Cr2GaC MAX phase (P63/mmc) was studied in SevenNet-0 (machine-learned potential), where its unit-cell volume equals 89.56 Å³, its number of atoms in the cell equals 8 and its volume per atom equals 11.20 Å³.
CsRb2LiO2 (Pnnm) was studied in r2SCAN+rVV10, where its cell volume V (12 atoms) equals 279.5 Å³ and its volume per atom equals 23.29 Å³.
Within DFT (r2SCAN), CsMoF4 (P1) is found to have a cell volume V (12 atoms) of 252.0 Å³.
Within DFT-PBEsol, W5CoRu5Pt (Imm2) is found to have a cell volume V of 340.0 Å³ and a number of formula units Z of 2.